Computed values

We ran B1WC on AgCuIn2Se4 (I-42m, no. 121) and found that its volume of the unit cell (16 atoms) is 406.1 Å³.
We ran PET-MAD-S 1.6 (machine-learned potential) on RuWO5 (Amm2, no. 38) and found that its cell volume (14 atoms) is 180.7 Å³ and its volume per atom is 12.91 Å³.
We ran r2SCAN on InAl7As7P (Cm, no. 8) and found that its volume of the conventional unit cell is 741.4 Å³ and its number of atoms in the cell is 32.
When Hf4AuGeN2 (P-6m2, no. 187) is calculated with MACE-MPA-0 (machine-learned potential), the unit cell volume (Z = 1) is 124.6 Å³.
We ran MACE-MPA-0 (machine-learned potential) on SnZrGe2O8 (P-42m, no. 111) and found that its unit cell volume (12 atoms) is 132.1 Å³.
We ran PBEsol on Cu4SbAs (P4mm, no. 99) and found that its unit cell volume (6 atoms) is 88.92 Å³.
When β-Cs2SO4 is calculated with r²SCAN+rVV10, the unit cell volume is 548.2 Å³ and the number of formula units Z is 4.
We ran PBEsol on CsCl-type ScRu and found that its cell volume V (2 atoms) is 31.83 Å³.
When MoFeB3 (Cmcm, no. 63) is calculated with r2SCAN, the unit-cell volume is 168.6 Å³ and the number of formula units Z is 4.
When Y2Sc3In3N8 (Cmm2, no. 35) is calculated with r2SCAN, the unit cell volume is 406.9 Å³ and the number of formula units Z is 2.
When Bi2NiO6 (P312) is calculated with r²SCAN+U, the conventional cell volume (9 atoms) is 116.5 Å³.
We ran PBE on Au3Sn (P-6m2, no. 187) and found that its cell volume is 79.20 Å³ and its number of atoms in the cell is 4.
When Ni2ZnGe2 (P-3m1) is calculated with r2SCAN, the unit cell volume is 68.50 Å³ and the number of formula units Z is 1.
When Lu3TlC (Pm-3m, no. 221) is calculated with r2SCAN, the conventional cell volume is 107.2 Å³, the number of formula units Z is 1 and the volume per atom is 21.43 Å³.
When wurtzite-stannite Cu2ZnGeS4 (Pmn21) is calculated with r²SCAN+rVV10, the conventional cell volume (16 atoms) is 292.8 Å³.
When MoB (I4_1/amd, no. 141) is calculated with PBEsol, the unit-cell volume (16 atoms) is 162.6 Å³.
We ran r²SCAN+rVV10 on RbKIn2PbSn (Imm2) and found that its conventional cell volume is 827.7 Å³, its number of formula units Z is 4 and its volume per atom is 34.49 Å³.
When MgHg2CdS4 (P-4m2, no. 115) is calculated with r²SCAN+rVV10, the volume of the conventional unit cell is 394.6 Å³, the number of formula units Z is 2 and the volume per atom is 24.66 Å³.
When AgCuSn2 (P4/mmm, no. 123) is calculated with PBEsol, the unit cell volume is 77.95 Å³ and the number of atoms in the cell is 4.
We ran r2SCAN on Nb12GaAl3 (Pmmm, no. 47) and found that its cell volume is 277.4 Å³ and its number of atoms in the cell is 16.
We ran r²SCAN+rVV10 on Pr2O2Te (I4/mmm, no. 139) and found that its volume of the conventional unit cell is 216.1 Å³ and its number of atoms in the cell is 10.
We ran PET-OMAD-S (machine-learned potential) on Hf3CN2 (I4/mmm) and found that its unit cell volume (12 atoms) is 139.8 Å³.
When SnPt2O6 (C2/m, no. 12) is calculated with SevenNet-l3i5+D3(BJ) (machine-learned potential), the volume of the unit cell (18 atoms) is 228.6 Å³.
When Sr(N3)2 (Fddd, no. 70) is calculated with r2SCAN, the conventional cell volume (Z = 8) is 835.0 Å³.
When Y3AlN (Pm-3m, no. 221) is calculated with HSE06, the volume of the unit cell (Z = 1) is 107.8 Å³.
We ran r²SCAN+rVV10 on HfTiN2Cl2 (P2_1/m, no. 11) and found that its volume of the unit cell is 431.8 Å³, its number of formula units Z is 4 and its volume per atom is 17.99 Å³.
We ran PBE+D3 on cubic Laves phase YRh2 and found that its unit cell volume is 416.2 Å³, its number of formula units Z is 8 and its volume per atom is 17.34 Å³.
When Hf3NbMn8 (P3m1, no. 156) is calculated with r2SCAN, the unit cell volume is 187.3 Å³ and the number of atoms in the cell is 12.
When HfZrTi2Ni4Si4 (Cm) is calculated with SevenNet-l3i5 (machine-learned potential) (remark: doubtful: it relaxed to a cell whose proportions differ from the given one's by over 8%), the unit-cell volume is 349.0 Å³, the number of formula units Z is 2 and the volume per atom is 14.54 Å³.
When PbS2 (I4/mcm) is calculated with PET-OMAD-S (machine-learned potential), the cell volume (12 atoms) is 275.5 Å³.
When Li2VNbO6 (Fm-3m, no. 225) is calculated with rSCAN, the unit cell volume is 449.4 Å³ and the number of atoms in the cell is 40.
When InMgBiH6 (P3m1, no. 156) is calculated with PBEsol, the volume of the conventional unit cell (9 atoms) is 122.5 Å³ and the volume per atom is 13.61 Å³.